Calculated properties

GaSn2 [C2/m] by DFT (r2SCAN) -> calculated Eg (with SOC) 0.00 eV
HfTiMoNi [F-43m] by DFT (r2SCAN) -> calculated Eg (with SOC) 0.00 eV
Sr2AuSn6 [Amm2] by DFT (r2SCAN) -> calculated Eg (with SOC) 0.00 eV
AmTl9Po6 [I4/m] by r2SCAN+rVV10 -> calculated Eg (with SOC) 0.00 eV